r²SCAN+U run on ZnMn₂F₆ in P4₂/mnm finished: phonon entropy at 50 K = 17.1 J/(mol K), phonon entropy at 100 K = 63.9 J/(mol K), phonon entropy at 200 K = 159.3 J/(mol K), phonon entropy at 298 K = 233.1 J/(mol K), phonon entropy at 600 K = 378.9 J/(mol K), phonon entropy at 1000 K = 491.4 J/(mol K)
r2SCAN run on MgHf₃N₄ in Pm3̄m finished: phonon entropy at 50 K = 8.8 J/(mol K), phonon entropy at 100 K = 38.4 J/(mol K), phonon entropy at 200 K = 100.8 J/(mol K), phonon entropy at 298 K = 156.0 J/(mol K), phonon entropy at 600 K = 276.0 J/(mol K), phonon entropy at 1000 K = 373.6 J/(mol K)
r²SCAN+rVV10 run on sodium yttrium bromide (Na₃YBr₆) in P2₁/c finished: phonon entropy at 50 K = 89 J/(mol K), phonon entropy at 100 K = 205 J/(mol K), phonon entropy at 200 K = 357 J/(mol K), phonon entropy at 298 K = 453 J/(mol K), phonon entropy at 600 K = 624 J/(mol K), phonon entropy at 1000 K = 751 J/(mol K)
r²SCAN+U+rVV10 run on KMgMnCl₆ in C2/c finished: phonon entropy at 50 K = 44.1 J/(mol K), phonon entropy at 100 K = 117.0 J/(mol K), phonon entropy at 200 K = 234.9 J/(mol K), phonon entropy at 298 K = 315.9 J/(mol K), phonon entropy at 600 K = 466.2 J/(mol K), phonon entropy at 1000 K = 579.6 J/(mol K)
r²SCAN+U run on GaCrF₆ in R3̄ finished: phonon entropy at 50 K = 7.2 J/(mol K), phonon entropy at 100 K = 35.2 J/(mol K), phonon entropy at 200 K = 102.4 J/(mol K), phonon entropy at 298 K = 160.8 J/(mol K), phonon entropy at 600 K = 283.2 J/(mol K), phonon entropy at 1000 K = 381.6 J/(mol K)
r²SCAN+rVV10 run on Ba₂Ag₂SbP in P6̄m2 finished: phonon entropy at 50 K = 48.0 J/(mol K), phonon entropy at 100 K = 118.2 J/(mol K), phonon entropy at 200 K = 210.6 J/(mol K), phonon entropy at 298 K = 267.6 J/(mol K), phonon entropy at 600 K = 370.8 J/(mol K), phonon entropy at 1000 K = 447.0 J/(mol K)
r²SCAN+U run on Ca₄FeO₅ in C2/m finished: phonon entropy at 50 K = 7 J/(mol K), phonon entropy at 100 K = 40 J/(mol K), phonon entropy at 200 K = 131 J/(mol K), phonon entropy at 298 K = 208 J/(mol K), phonon entropy at 600 K = 366 J/(mol K), phonon entropy at 1000 K = 490 J/(mol K)
r2SCAN run on Ba₂CuSi₂O₇ in P4̄2₁m finished: phonon entropy at 50 K = 25 J/(mol K), phonon entropy at 100 K = 80 J/(mol K), phonon entropy at 200 K = 179 J/(mol K), phonon entropy at 298 K = 258 J/(mol K), phonon entropy at 600 K = 430 J/(mol K), phonon entropy at 1000 K = 572 J/(mol K)
r²SCAN+rVV10 run on MoO₂Cl₂·H₂O in Pmn2₁ finished: phonon entropy at 50 K = 23.2 J/(mol K), phonon entropy at 100 K = 60.8 J/(mol K), phonon entropy at 200 K = 129.6 J/(mol K), phonon entropy at 298 K = 182.4 J/(mol K), phonon entropy at 600 K = 290.4 J/(mol K), phonon entropy at 1000 K = 378.4 J/(mol K)
r2SCAN run on FeSbTe in P21/c finished: phonon entropy at 50 K = 9.3 J/(mol K), phonon entropy at 100 K = 33.6 J/(mol K), phonon entropy at 200 K = 74.1 J/(mol K), phonon entropy at 298 K = 101.4 J/(mol K), phonon entropy at 600 K = 152.1 J/(mol K), phonon entropy at 1000 K = 189.9 J/(mol K)
r²SCAN+rVV10 run on Cu3P2S8 in P-3m1 finished: phonon entropy at 50 K = 51 J/(mol K), phonon entropy at 100 K = 131 J/(mol K), phonon entropy at 200 K = 274 J/(mol K), phonon entropy at 298 K = 380 J/(mol K), phonon entropy at 600 K = 590 J/(mol K), phonon entropy at 1000 K = 751 J/(mol K)
r²SCAN+rVV10 run on ScPSe2S2 in P-1 finished: phonon entropy at 50 K = 21.0 J/(mol K), phonon entropy at 100 K = 60.6 J/(mol K), phonon entropy at 200 K = 129.0 J/(mol K), phonon entropy at 298 K = 178.8 J/(mol K), phonon entropy at 600 K = 276.6 J/(mol K), phonon entropy at 1000 K = 351.0 J/(mol K)